Computed values

crystal	space group	system	method	result
HgMoO4	C2/c	+2.4% biaxial strain in the (100) plane	vdW-DF3-opt1	energy relative to the unstrained cell 3.654 meV/atom; mean in-plane stress, positive in tension 1.881 GPa
SrZn(SeO3)2	P2_1/c, no. 14	-	r2SCAN	formation energy -1.63 eV/atom